First-principles data

compound  symmetry  theory  result
Ca2MgIrO6  P21/c, #14  DFT-r2SCAN  largest spin magnetic moment in an atom-centered sphere 1.13 μB; energy of the lowest competing magnetic order relative to the lowest altermagnetic order -0.3 meV per magnetic atom
Y2FeAlC  P4/mmm, #123  DFT-r2SCAN  largest spin magnetic moment in an atom-centered sphere 2.04 μB